DFT results

| compound | symmetry | system | theory | remark | result |
|---|---|---|---|---|---|
| SSb<sub>2</sub>Te<sub>2</sub> | P2/m, no. 10 | 2D slab, 3L | rev-vdW-DF2 | doubtful: differences from other cells or methods may come from unequal k-meshes, smearings or other settings | cleaving energy 0.3 J/m^2 |
| silver metagermanate (Ag<sub>2</sub>GeO<sub>3</sub>) | P2<sub>1</sub>2<sub>1</sub>2<sub>1</sub>, no. 19 | - | DFT (r2SCAN) | - | magnetization M 0.0 μ_B/atom |
| amorphous SiO<sub>2</sub>/largely crystalline HfO<sub>2</sub> with a mixed oxide layer of 75% Mo and 25% Sc | - | - | DFT (r2SCAN) | a learned potential made the glass | change in threshold voltage -0.142 V; added thickness 3.922 Å; relative energy per cation (crystalline oxide = 0) -0.097 eV |
| AlCdSbTe | R3m, no. 160 | antisite Al on the Cd sublattice, at the defect's most favorable μ limit | r²SCAN+rVV10 with HSE06 band edges | - | midgap formation energy 0.21 eV |
| Au<sub>2</sub>In<sub>2</sub>SSe<sub>3</sub> | C2, no. 5 | - | DFT (r2SCAN) | - | powder SHG coefficient 40.8 pm/V; largest second-harmonic generation d coefficient for all-parallel polarisations 67.3 pm/V; Miller's delta 0.121 pm/V |
| Cu2ZnSnS4 | I-4 | - | DFT (PBEsol) | - | calculated VBM–CBM gap 0.1 eV |
| Hf<sub>2</sub>NiS<sub>4</sub> | Cm, no. 8 | - | DFT (r2SCAN) | - | energy above the convex hull 13 meV/atom; atomisation energy per atom 5.70 eV per atom; density 6.80 g/cc; ΔH<sub>f</sub> (incl. SOC) -1.530 eV per atom |
| gamma-GeSe<sub>4</sub>Sr<sub>2</sub> | - | H interstitial, at the defect's most favorable μ limit | r²SCAN+rVV10 with HSE06 band edges | - | formation energy (charge +1, Fermi level at VBM) 0.10 eV; formation energy (charge -1, Fermi level at VBM) 3.93 eV |
| A-type lanthanum oxide | - | Zr substituting for La adjacent to Sr substituting for La | PBE0 | the host may rearrange around Sr_La–Zr_La(-1) | (-1/0) acceptor level above the valence band 5.25 eV; (-2/-1) double acceptor level above the valence band 5.38 eV |
| Br<sub>6</sub>Cs<sub>2</sub>InNp | Pmmn, no. 59 | - | r²SCAN+U | - | absolute local spin moment on Np including SOC 3.63 μB; net spin magnetisation including spin-orbit coupling 3.88 μB per formula unit |
| AgLaO<sub>2</sub> | P6<sub>3</sub>/mmc, no. 194 | - | WC | - | volume per atom 19 Å³/atom |
| In<sub>2</sub>O<sub>9</sub>Te<sub>3</sub> | Pnma, no. 62 | - | r²SCAN shifted to the HSE06 gap | - | long-wavelength refractive index 2.09; ε<sub>∞</sub> 4.36; index of refraction at 589 nm 2.15; zero-frequency electronic birefringence Δn(0) 0.094; birefringence value (Δn) at λ = 589 nm 0.104; V-number 24 |
| CdZnTe2 | Pna21 | - | DFT (r2SCAN) | - | heat of formation -0.6 eV per atom |
| MoS<sub>3</sub>SeW | - | 2D slab, in-plane uniaxial ε = -2%, ⊥ shortest lattice translation | WC | doubtful | CBM depth below vacuum 4.1 eV |
| P<sub>3</sub>Pd<sub>7</sub>Sr<sub>2</sub>Zn | I-4m2, no. 119 | - | DFT (r2SCAN) | - | single-crystal elastic constant C11 177 GPa; single-crystal elastic constant C12 74.1 GPa; single-crystal elastic constant C13 101 GPa; single-crystal elastic constant C33 183 GPa; single-crystal elastic constant C44 55.5 GPa; single-crystal elastic constant C66 30.6 GPa |
| CrO<sub>8</sub>S<sub>2</sub>Tl | C2/m, no. 12 | - | r²SCAN+U shifted to the HSE06 gap | - | long-wavelength refractive index 1.73; ε<sub>∞</sub> 3.01; index of refraction at 589 nm 1.76; zero-frequency electronic birefringence Δn(0) 0.026; birefringence value (Δn) at λ = 589 nm 0.027; V-number 43 |
| Cu<sub>2</sub>Nd<sub>2</sub>O<sub>2</sub>SSe | P4mm, no. 99 | - | DFT (r2SCAN) | 4f levels left out | energy above the convex hull 9 meV/atom; density 6.85 g/cc |
| AlS<sub>8</sub>Ti<sub>4</sub> | F-43m, no. 216 | - | DFT (r2SCAN) | - | single-crystal elastic constant C11 112 GPa; single-crystal elastic constant C12 49.9 GPa; single-crystal elastic constant C44 43.9 GPa |
| VNi2Cu | P4/mmm | - | DFT (r2SCAN) | - | real part of the relative permittivity at 633 nm -5.0; imaginary part of the dielectric function at 633 nm 24 |
| Co<sub>6</sub>Cu<sub>5</sub>Nb | Cmmm, no. 65 | fixed NbCo<sub>6</sub>Al<sub>5</sub> cell | DFT (r2SCAN) | - | density of states within about 0.4 eV of the Fermi energy 0.877 states/eV per atom; spin polarisation near the Fermi level -42.22 %; maximum atom-resolved spin moment 1.868 μB |
| chalcopyrite ZnSiAs2 | I-42d | As 3d5/2 core level | hybrid DFT (HSE06) | - | binding energy below the valence band edge 40.18 eV |
| Nb2Co3Al | P4/mmm | - | DFT (r2SCAN) | - | volume per atom 13 Å³/atom |
| Cu<sub>2</sub>In<sub>2</sub>S<sub>3</sub>Te | C2, no. 5 | Mg substituting for Cu, at the defect's most favorable μ limit | r²SCAN with HSE06 band edges | - | midgap formation energy 0.33 eV |
| BiGaO<sub>6</sub>Se | P-31c, no. 163 | T = 600 K | DFT (r2SCAN) | - | lattice thermal conductivity κ<sub>L</sub> of an individual 100 nm crystallite along the a axis 2.6 W/(m·K); phonon thermal conductivity in the b direction inside one 100 nm grain 2.6 W/(m·K); lattice thermal conductivity κ<sub>L</sub> of an individual 100 nm crystallite along the c axis 2.0 W/(m·K) |